Calculated properties

crystal & space group & method & result \\
\hline
Ac3MoN5 & I4/mcm & r2SCAN & principal component of the electric field gradient at the molybdenum site -2.23 ×10²¹ V/m²; η$_{Q}$(Mo) 0.00; unsigned quadrupole coupling constant (QCC) of Mo 1.18 MHz; Mo NQR frequency ν$_{NQR}$ (highest line) 0.355 MHz \\
CsNa$_{2}$CuO$_{2}$ & Pnnm, No. 58 & r2SCAN & principal component of the electric field gradient at the cesium site -10.8 ×10²¹ V/m²; η$_{Q}$(Cs) 0.75; unsigned quadrupole coupling constant (QCC) of Cs 0.894 MHz; Cs NQR frequency ν$_{NQR}$ (highest line) 0.180 MHz; principal component of the electric field gradient at the sodium site 3.03 ×10²¹ V/m²; η$_{Q}$(Na) 0.25 \\
PdTe$_{2}$ & Pa-3, No. 205 & r2SCAN & principal component of the electric field gradient at the palladium site 0.17 ×10²¹ V/m²; η$_{Q}$(Pd) 0.00; unsigned quadrupole coupling constant (QCC) of Pd 2.78 MHz; Pd NQR frequency ν$_{NQR}$ (highest line) 0.835 MHz; principal component of the electric field gradient at the tellurium site 21.3 ×10²¹ V/m²; η$_{Q}$(Te) 0.00 \\
Ac$_{3}$K$_{4}$S$_{8}$U & R$\bar{3}$m & r2SCAN+rVV10 & principal component of the electric field gradient at the actinium site 15.1 ×10²¹ V/m²; η$_{Q}$(Ac) 0.30 \\
CsRhF$_{6}$ & R-3, No. 148 & r2SCAN & principal component of the electric field gradient at the cesium site 2.34 ×10²¹ V/m²; η$_{Q}$(Cs) 0.96; unsigned quadrupole coupling constant (QCC) of Cs 0.194 MHz; Cs NQR frequency ν$_{NQR}$ (highest line) 0.038 MHz; principal component of the electric field gradient at the rhodium site 24.4 ×10²¹ V/m²; η$_{Q}$(Rh) 0.31 \\
dicesium uranium hexabromide & Fm$\bar{3}$m & r2SCAN+U & principal component of the electric field gradient at the cesium site 0.15 ×10²¹ V/m²; η$_{Q}$(Cs) 0.00; unsigned quadrupole coupling constant (QCC) of Cs 0.012 MHz; Cs NQR frequency ν$_{NQR}$ (highest line) 0.003 MHz; principal component of the electric field gradient at the bromine site 5.67 ×10²¹ V/m²; η$_{Q}$(Br) 0.04 \\
La$_{3}$PdPt$_{3}$ & Imm2, No. 44 & r2SCAN & principal component of the electric field gradient at the palladium site 12.0 ×10²¹ V/m²; η$_{Q}$(Pd) 0.52; unsigned quadrupole coupling constant (QCC) of Pd 192 MHz; Pd NQR frequency ν$_{NQR}$ (highest line) 54.9 MHz \\
BiHgI & C2/m & r2SCAN+rVV10 & principal component of the electric field gradient at the bismuth site 41.5 ×10²¹ V/m²; η$_{Q}$(Bi) 0.31; unsigned quadrupole coupling constant (QCC) of Bi 424 MHz; Bi NQR frequency ν$_{NQR}$ (highest line) 70.0 MHz; principal component of the electric field gradient at the iodine site -20.7 ×10²¹ V/m²; η$_{Q}$(I) 0.25 \\
SrCa8 & I4/mmm & r2SCAN & principal component of the electric field gradient at the strontium site -0.20 ×10²¹ V/m²; η$_{Q}$(Sr) 0.00; unsigned quadrupole coupling constant (QCC) of Sr 1.51 MHz; Sr NQR frequency ν$_{NQR}$ (highest line) 0.252 MHz \\
Cu$_{6}$Au$_{2}$Ga & C2/m, No. 12 & r2SCAN & principal component of the electric field gradient at the gallium site -9.58 ×10²¹ V/m²; η$_{Q}$(Ga) 0.48; unsigned quadrupole coupling constant (QCC) of Ga 39.6 MHz; Ga NQR frequency ν$_{NQR}$ (highest line) 20.5 MHz \\
Zr4IrPd & Cmmm & r2SCAN & principal component of the electric field gradient at the palladium site -5.91 ×10²¹ V/m²; η$_{Q}$(Pd) 0.01; unsigned quadrupole coupling constant (QCC) of Pd 94.3 MHz; Pd NQR frequency ν$_{NQR}$ (highest line) 28.3 MHz \\
Sc6Sb5Se & C2/m & r2SCAN & principal component of the electric field gradient at the selenium site 0.35 ×10²¹ V/m²; η$_{Q}$(Se) 0.26 \\
Zr$_{4}$Ru$_{3}$Cu & Pmmm, No. 47 & r2SCAN & principal component of the electric field gradient at the copper site -0.88 ×10²¹ V/m²; η$_{Q}$(Cu) 0.09; unsigned quadrupole coupling constant (QCC) of Cu 4.69 MHz; Cu NQR frequency ν$_{NQR}$ (highest line) 2.35 MHz \\
FeCoPt$_{3}$ & P2$_{1}$/m, No. 11 & r2SCAN & principal component of the electric field gradient at the iron site 0.65 ×10²¹ V/m²; principal component of the electric field gradient at the cobalt site -1.35 ×10²¹ V/m²; η$_{Q}$(Co) 0.81; unsigned quadrupole coupling constant (QCC) of Co 13.7 MHz; Co NQR frequency ν$_{NQR}$ (highest line) 2.73 MHz \\
CsFeVF$_{6}$ & Imma, No. 74 & r2SCAN+U & principal component of the electric field gradient at the vanadium site -8.43 ×10²¹ V/m²; η$_{Q}$(V) 0.11; unsigned quadrupole coupling constant (QCC) of V 10.6 MHz; V NQR frequency ν$_{NQR}$ (highest line) 2.27 MHz \\
LiCa$_{2}$Rh$_{2}$ & Immm, No. 71 & r2SCAN & principal component of the electric field gradient at the lithium site -0.29 ×10²¹ V/m²; η$_{Q}$(Li) 0.45; unsigned quadrupole coupling constant (QCC) of Li 0.276 MHz; Li NQR frequency ν$_{NQR}$ (highest line) 0.143 MHz; principal component of the electric field gradient at the calcium site 2.82 ×10²¹ V/m²; η$_{Q}$(Ca) 0.84 \\
Mn$_{3}$SnN antiperovskite & - & r2SCAN & principal component of the electric field gradient at the manganese site -6.50 ×10²¹ V/m²; η$_{Q}$(Mn) 0.28; unsigned quadrupole coupling constant (QCC) of Mn 51.9 MHz; Mn NQR frequency ν$_{NQR}$ (highest line) 15.3 MHz; principal component of the electric field gradient at the tin site 4.63 ×10²¹ V/m²; η$_{Q}$(Sn) 0.00 \\
Th2Zn17-type Sm2Fe15Al2 & R-3m & r2SCAN & principal component of the electric field gradient at the aluminum site 0.68 ×10²¹ V/m²; η$_{Q}$(Al) 0.00; unsigned quadrupole coupling constant (QCC) of Al 2.42 MHz; Al NQR frequency ν$_{NQR}$ (highest line) 0.726 MHz \\
ZnSeO$_{4}$ & Cmcm, No. 63 & r2SCAN & principal component of the electric field gradient at the zinc site -4.76 ×10²¹ V/m²; η$_{Q}$(Zn) 0.06; unsigned quadrupole coupling constant (QCC) of Zn 14.0 MHz; Zn NQR frequency ν$_{NQR}$ (highest line) 4.21 MHz; principal component of the electric field gradient at the selenium site 1.45 ×10²¹ V/m²; η$_{Q}$(Se) 0.75 \\
Pd4PtSn & Cmmm & r2SCAN & principal component of the electric field gradient at the tin site -3.65 ×10²¹ V/m²; η$_{Q}$(Sn) 0.18 \\
Sc4Mg3Rh & P4/mmm & r2SCAN & principal component of the electric field gradient at the rhodium site -2.43 ×10²¹ V/m²; η$_{Q}$(Rh) 0.00 \\
La$_{2}$FePdSi$_{4}$ & Amm2, No. 38 & r2SCAN & principal component of the electric field gradient at the iron site 2.21 ×10²¹ V/m²; η$_{Q}$(Fe) 0.81; principal component of the electric field gradient at the palladium site 1.24 ×10²¹ V/m²; η$_{Q}$(Pd) 0.04; unsigned quadrupole coupling constant (QCC) of Pd 19.8 MHz; Pd NQR frequency ν$_{NQR}$ (highest line) 5.94 MHz \\
ZrSn$_{3}$F$_{10}$ & Cmcm, No. 63 & r2SCAN & principal component of the electric field gradient at the zirconium site -13.5 ×10²¹ V/m²; η$_{Q}$(Zr) 0.19; unsigned quadrupole coupling constant (QCC) of Zr 57.6 MHz; Zr NQR frequency ν$_{NQR}$ (highest line) 17.2 MHz \\
La2IrAl3 & R-3m & r2SCAN & principal component of the electric field gradient at the lanthanum site 5.86 ×10²¹ V/m²; η$_{Q}$(La) 0.00; unsigned quadrupole coupling constant (QCC) of La 29.2 MHz; La NQR frequency ν$_{NQR}$ (highest line) 6.25 MHz; principal component of the electric field gradient at the aluminum site 1.19 ×10²¹ V/m²; η$_{Q}$(Al) 0.58 \\
Na$_{3}$AgH$_{4}$ & Pmn2$_{1}$, No. 31 & r2SCAN & principal component of the electric field gradient at the silver site 1.35 ×10²¹ V/m²; η$_{Q}$(Ag) 0.86 \\
La$_{3}$Pd$_{4}$Ge$_{2}$ & C2/m, No. 12 & r2SCAN & principal component of the electric field gradient at the germanium site -1.20 ×10²¹ V/m²; η$_{Q}$(Ge) 0.75; unsigned quadrupole coupling constant (QCC) of Ge 5.69 MHz; Ge NQR frequency ν$_{NQR}$ (highest line) 0.903 MHz \\
AmPO$_{4}$ monazite & - & r2SCAN & principal component of the electric field gradient at the phosphorus site -0.88 ×10²¹ V/m²; η$_{Q}$(P) 0.42 \\
Y$_{2}$Nb$_{2}$GeSi & P4mm, No. 99 & r2SCAN & principal component of the electric field gradient at the niobium site 0.87 ×10²¹ V/m²; η$_{Q}$(Nb) 0.50; unsigned quadrupole coupling constant (QCC) of Nb 6.74 MHz; Nb NQR frequency ν$_{NQR}$ (highest line) 1.10 MHz; principal component of the electric field gradient at the germanium site -0.26 ×10²¹ V/m²; η$_{Q}$(Ge) 0.00 \\
PbAuF$_{4}$ & P-1, No. 2 & r2SCAN+rVV10 & principal component of the electric field gradient at the lead site -16.4 ×10²¹ V/m²; η$_{Q}$(Pb) 0.75 \\
C$_{20}$H$_{13}$BrClN$_{3}$O & P-1, No. 2 & r2SCAN+rVV10 & principal component of the electric field gradient at the oxygen site -18.3 ×10²¹ V/m²; η$_{Q}$(O) 0.33; unsigned quadrupole coupling constant (QCC) of O 11.3 MHz; O NQR frequency ν$_{NQR}$ (highest line) 3.33 MHz; principal component of the electric field gradient at the bromine site 73.4 ×10²¹ V/m²; η$_{Q}$(Br) 0.12 \\
TmNiP & P6$_{3}$/mmc, No. 194 & r2SCAN & principal component of the electric field gradient at the nickel site 5.18 ×10²¹ V/m²; η$_{Q}$(Ni) 0.00; unsigned quadrupole coupling constant (QCC) of Ni 20.3 MHz; Ni NQR frequency ν$_{NQR}$ (highest line) 10.2 MHz; principal component of the electric field gradient at the phosphorus site -0.19 ×10²¹ V/m²; η$_{Q}$(P) 0.00 \\
C$_{8}$H$_{5}$CrNO$_{3}$ & P2$_{1}$/c, No. 14 & r2SCAN+rVV10 & principal component of the electric field gradient at the nitrogen site -9.35 ×10²¹ V/m²; η$_{Q}$(N) 0.21; unsigned quadrupole coupling constant (QCC) of N 4.62 MHz; N NQR frequency ν$_{NQR}$ (highest line) 3.71 MHz; principal component of the electric field gradient at the chromium site 3.17 ×10²¹ V/m²; η$_{Q}$(Cr) 0.18 \\